- Cs3Cr2O8H (space group C2/m, no. 12): r2SCAN m_e* at 14° from c 2.5 m_e, electron m* (∥ b) 5.1 m_e, m_n* at 14° to the bc-plane normal 8.7 m_e
- Sc2MgPd5 (space group Pbam, no. 55): r2SCAN free-carrier plasma frequency 1.88 eV, root mean square (RMS) electron velocity on the Fermi surface 3.13 ×10⁵ m/s, ρλ 50.3 ×10⁻¹⁶ Ω m², minimum unscreened plasma frequency 1.63 eV, maximum plasma energy ħω_p 2.11 eV, figure of merit ρλ along the optimal transport axis 40.7 ×10⁻¹⁶ Ω m²
- ScAuSi (space group F-43m, no. 216): r2SCAN shear modulus G 44 GPa, E 116 GPa
- BaSm2PtO5 (space group P4/mbm), V on Pt's site: HSE06 (remark: 4f levels left out) E(2+/+) - E_VBM 0.83 eV, E_CBM - E(2+/+) 3.07 eV, E(+/0) - E_VBM 2.09 eV, E_CBM - E(+/0) 1.81 eV, E(0/2−) - E_VBM 3.11 eV, E_CBM - E(0/2−) 0.79 eV